DFT results

According to r²SCAN, CaYZn10 intermetallic (space group Pmmm) has a plasma energy ħω_p of 5.19 eV, a root-mean-square Fermi velocity of 7.69 ×10⁵ m/s, an electrical resistivity times electron MFP of 15.0 ×10⁻¹⁶ Ω m², a lowest plasma frequency ω_p of 4.34 eV, an ω_p,max of 6.02 eV and a ρ × λ (best axis) of 12.3 ×10⁻¹⁶ Ω m².

At the r²SCAN level, Ba3Pd6Al2 intermetallic (space group Im-3m) shows an E_coh of 4.06 eV/atom and a mass density of 7.40 g/cm^3.

According to r²SCAN+rVV10, an AlP(110) [F-43m]/Ba3V2O8(01-15) [R-3m] stack has a work of separation W_sep of 1.17 J m-2, a shortest interatomic distance across the interface of 1.83 Å and a dipole-induced potential shift at the interface of 1.93 eV.

At the r²SCAN level, CoPd7 (space group I4/mmm) shows a degree of spin polarization of the current of 29 %.